Calculated properties

Compound  Symmetry  Theory  Result
NaW4P5  P63/mmc, #194  PBE  cell volume (Z = 2) 317.6 Å³
Rb5MnSi2  P63/mmc  PBE  cell volume 697.3 Å³; number of formula units Z 2
Sn3Te2S2  P-1  PBEsol  cell volume (Z = 1) 198.5 Å³
HfTaW2Si4C8  Cm, #8  PBEsol  cell volume (32 atoms) 382.7 Å³
Sn6Pb2O  P-3m1, #164  PET-MAD-S 1.6 (machine-learned potential)  cell volume 234.8 Å³; number of formula units Z 1
Co2Ta5NbS12  P321, #150  PBEsol  cell volume 319.8 Å³; number of formula units Z 1; volume per atom 15.99 Å³
In4GeBi2S  I-42m, #121  PBEsol  cell volume (16 atoms) 520.0 Å³
TaAs2  C2/m  PET-OMAD-S (machine-learned potential)  cell volume 212.5 Å³; number of atoms in the cell 12
TiNiAl4  Amm2, #38  PET-OMat-S (machine-learned potential)  cell volume 176.4 Å³; number of atoms in the cell 12; volume per atom 14.70 Å³
PdIr2Si2  C2/m, #12  PBEsol  cell volume 142.9 Å³; number of formula units Z 2
Ga3PAs2  I-4m2, #119  PBEsol+D3  cell volume 261.9 Å³; number of formula units Z 2
Ca2PdO4  Cmmm, #65  LDA  cell volume (Z = 2) 191.9 Å³